At the DFT (r2SCAN) level, BeGeN2 (space group P-4m2, #115) shows a total magnetic moment per formula unit of 0.00 μB.